Task: estimate the PET-MAD, on structures that it relaxed and DFT didn't result for C₄Nb₃Ti(201) (Cmmm) (remark: on (201), O next to Ti, H to C).
Answer: co-adsorption energy of neighbouring H₂O fragments from a machine-learning interatomic potential at its own optimised geometries -0.36 eV